GGA-PBEsol run on Cs₂NaLuCl₆ double perovskite [Fm-3m, No. 225] finished: unit cell volume (40 atoms) = 1174 Å³
HSE run on vysotskite (palladium sulfide) [P4₂/m, No. 84] finished: unit cell volume (Z = 8) = 275.5 Å³